DFT results

DFT (PBEsol) run on HfTaAl4 (F-43m), on the lattice of HfZrAl4 finished: calculated E_g = 0.00 eV
r2SCAN and PBEsol+U run on MnY6Si2S14 (P3, trigonal) finished: electronic contribution to the dielectric constant = 7.50, ionic contribution to the dielectric constant = 9.87, refractive index n = 2.74, birefringence magnitude = 0.006, R (below E_g) = 0.216, electronic dipole polarizability = 78.1 Å³ per formula unit
r2SCAN+rVV10 run on Fm-3m TiN(100) on Pbcn Rh2S3(100) (remark: this method failed a lab check: work of separation) finished: work of interfacial separation = 1.42 J m⁻²
DFT (r2SCAN) run on SrInAl (C2/m) finished: EFG tensor eigenvalue V_zz for Sr = 2.25 ×10²¹ V/m², quadrupole asymmetry parameter for strontium = 0.09, abs(C_Q) for Sr = 16.6 MHz, highest pure quadrupole resonance frequency of strontium = 2.76 MHz, EFG tensor eigenvalue V_zz for In = 3.50 ×10²¹ V/m², quadrupole asymmetry parameter for indium = 0.23
DFT (r2SCAN) run on phase III KNO3 finished: abs(C_Q) for N = 0.024 MHz, highest pure quadrupole resonance frequency of nitrogen = 0.018 MHz, EFG tensor eigenvalue V_zz for O = 21.6 ×10²¹ V/m², quadrupole asymmetry parameter for oxygen = 0.85, abs(C_Q) for O = 13.4 MHz, highest pure quadrupole resonance frequency of oxygen = 3.63 MHz
hybrid DFT (HSE06) run on DySi3O (P-3m1) (remark: 4f levels left out) finished: calculated direct gap E_g^dir = 1.60 eV
r2SCAN+rVV10 run on Ge4As2Te7 (R-3m, rhombohedral) finished: number of electrons in occupied 4s states per Ge atom = 1.9, occupied Ge 4s band centre relative to the VBM = -7.66 eV, number of electrons in occupied 4p states per Ge atom = 2.2, occupied Ge 4p band centre relative to the VBM = -4.19 eV, number of electrons in occupied 4s states per As atom = 1.9, occupied As 4s band centre relative to the VBM = -11.15 eV
hybrid DFT (HSE06) run on Al8Zn3CdS16 (R3m, rhombohedral) finished: calculated E_g = 3.44 eV